LaIrAs2 in Cmcm was studied in r2SCAN, where its Re(ε) at 633 nm equals 4.9 and its ε2 at 633 nm equals 16.
Within r2SCAN, Sc4W2Sn3C3 in C2/c is found to have an electronic density of states at the Fermi level N(EF) of 0.24 per eV per atom.